Calculations on the cubic TaN(100)/cubic Si(100) interface with r2SCAN+rVV10 yield a shortest nearest-neighbour distance across the interface of 1.82 angstrom and a dipole-induced potential shift at the interface of -1.61 eV.
With r2SCAN+rVV10, we obtain for the hexagonal TaB2(10-11)/tetragonal ZrO2(100) interface a shortest nearest-neighbour distance across the interface of 2.02 angstrom and a dipole-induced potential shift at the interface of 1.54 eV.